First-principles data

At the PET-OMat-S (machine-learned potential) level, Pt₅NiAu₄ (space group P4/mmm) shows a unit cell volume (Z = 1) of 160.2 Å³.
At the PBEsol level, Ba2AlBiO6 (space group Fm-3m) shows a cell volume V (40 atoms) of 532.4 Å³.
At the MACE-MPA-0 (machine-learned potential) level, SrFe₂C₂ (space group I4/mmm) shows a unit-cell volume (Z = 2) of 130.9 Å³.
According to GFN1-xTB (tight binding), CSi3 (space group P-4m2) has a volume of the conventional unit cell (Z = 1) of 64.14 Å³.
According to MACE-MPA-0 (machine-learned potential), Pb₅HgSe₃Te₃ (space group P3m1) has a unit cell volume of 382.2 Å³ and a number of formula units Z of 1.
At the PBEsol level, Pb4SSe3 (space group P-6m2) shows a unit cell volume (8 atoms) of 272.5 Å³ and a volume per atom of 34.06 Å³.
At the SevenNet-l3i5 (machine-learned potential) level, Ni₆In₂BiSb (space group Pmm2) shows a unit-cell volume (Z = 1) of 162.8 Å³ and a volume per atom of 16.28 Å³.
At the r2SCAN+rVV10 level, KLi₂SbCl₆ (space group R3̄) shows a unit-cell volume (hexagonal axes, 30 atoms) of 813.6 Å³.
According to PBEsol, Cu₂GeTe₃ (space group Cm) has a conventional cell volume of 314.1 Å³ and a number of formula units Z of 2.
According to r2SCAN, Sr₂TeO₅ (space group Pnnm) has a cell volume V (Z = 4) of 556.2 Å³.
At the r2SCAN+U level, CaCrF₅ (space group C2/c) shows a unit cell volume of 395.6 Å³ and a number of formula units Z of 4.
At the r2SCAN level, Ta₃WCoNi₃B₄ (space group Pm) shows a conventional cell volume (Z = 1) of 127.7 Å³.